When RhPuB4 (space group Cmmm) is calculated with DFT-r2SCAN, the volume of the unit cell (Z = 4) is 247.2 Å³ and the volume per atom is 10.30 Å³. We ran DFT-PBEsol on A-type yttrium oxide (space group P-3m1) and found that its volume of the unit cell (Z = 1) is 66.26 Å³.